Computed values

crystal & space group & functional & result \\
\hline
rhombohedral Rb₄KH₅ & R-3m & r²SCAN & volume of the unit cell (hexagonal axes) 784.3 Å³; number of formula units Z 3 \\
cubic PtCuGaAl & F-43m & GGA-PBEsol & volume of the unit cell 220.2 Å³; number of formula units Z 4 \\
Ni6ZnIn & P-6m2 & GGA-PBEsol & volume of the unit cell 94.09 Å³; number of formula units Z 1 \\
tetragonal BaRuAs & P4/nmm & r2SCAN+rVV10 & volume of the unit cell 171.2 Å³; number of atoms in the cell 6 \\
AgCu2TiSe4 & I-42m & SevenNet-l3i5 (machine-learned potential) & volume of the unit cell 379.6 Å³; number of atoms in the cell 16 \\
orthorhombic Ca₃CdO₄ & Cmmm & GGA-PBEsol & volume of the unit cell (16 atoms) 213.2 Å³; volume per atom 13.33 Å³ \\
YCoAl2 & Cmcm & r²SCAN & volume of the unit cell (16 atoms) 282.3 Å³ \\
monoclinic RbTlPdF₃Br & Pm & AM05 & volume of the unit cell (Z = 1) 163.8 Å³; volume per atom 23.40 Å³ \\
orthorhombic Ba₄Pt₂LiAuAs₄ & Imm2 & GGA-PBEsol & volume of the unit cell (Z = 2) 616.0 Å³ \\
monoclinic Ca₂HfTiSb₄ & P2/m & HSE & volume of the unit cell 216.7 Å³; number of formula units Z 1 \\
hexagonal Ti₆Al₂C & P-62m & HSE12s & volume of the unit cell (Z = 1) 132.9 Å³; volume per atom 14.77 Å³ \\
hexagonal YPt₂Ge & P6₃/mmc & PET-OMat-S (machine-learned potential) & volume of the unit cell 151.7 Å³; number of formula units Z 2 \\